Calculated properties

Q: What does r²SCAN give for tetragonal LaAg₂Si₂ (I4/mmm)?
A: The unit cell volume (Z = 2) is 197.8 Å³.

Q: What does LDA give for hexagonal BaPd₂ (P6/mmm)?
A: The cell volume V (Z = 1) is 72.50 Å³ and the volume per atom is 24.17 Å³.

Task: estimate the PET-OMAD-S (machine-learned potential) result for trigonal KMgTeI (P3m1).
Answer: unit cell volume 148.9 Å³ and number of formula units Z 1

Q: What does PET-MAD-S 1.6+D3(BJ) (machine-learned potential) give for trigonal Mg₃CdZn₂O₆ (P3m1)?
A: The volume of the conventional unit cell (12 atoms) is 148.2 Å³ and the volume per atom is 12.35 Å³.

Task: estimate the r2SCAN+rVV10 result for hexagonal TiSe₂ (P6₃mc).
Answer: unit cell volume (Z = 2) 134.6 Å³

Task: estimate the LDA result for hexagonal LaGaAl (P-6m2).
Answer: unit cell volume 69.39 Å³ and number of formula units Z 1

Q: What does r²SCAN give for Ho2Sc2BCl5 (C2/m)?
A: The unit cell volume is 454.6 Å³ and the number of atoms in the cell is 20.

Task: estimate the GGA-PBE result for ZnO.
Answer: volume of the conventional unit cell 49.64 Å³ and number of formula units Z 2

Task: estimate the r²SCAN result for tetragonal BaMgAg (P4/nmm).
Answer: unit cell volume 191.8 Å³ and number of atoms in the cell 6

Task: estimate the r2SCAN+SOC result for hexagonal Cu₆ZnGa (P-6m2).
Answer: unit cell volume 95.97 Å³ and number of formula units Z 1

Q: What does GGA-PBEsol give for monoclinic OsRuFe₂P₄ (Pm)?
A: The cell volume is 96.91 Å³ and the number of formula units Z is 1.

Task: estimate the rigid-ion Morse (force field) result for cubic SnO₂ (Fd-3m).
Answer: volume of the conventional unit cell (24 atoms) 695.5 Å³

Q: What does PET-MAD-S 1.6 (machine-learned potential) give for hexagonal MgNb₂B₆ (P6/mmm)?
A: The cell volume V (9 atoms) is 82.72 Å³ and the volume per atom is 9.191 Å³.

Task: estimate the HSE result for rhombohedral InGa₂ (R-3m).
Answer: unit cell volume (hexagonal axes) 210.0 Å³, number of formula units Z 3 and volume per atom 23.33 Å³

Q: What does SevenNet-l3i5 (machine-learned potential) give for L12 NbCo₃?
A: The cell volume (Z = 1) is 48.61 Å³ and the volume per atom is 12.15 Å³.

Q: What does GGA-PBEsol give for cubic Nb₂CrMn (Fm-3m)?
A: The unit cell volume (16 atoms) is 225.7 Å³ and the volume per atom is 14.11 Å³.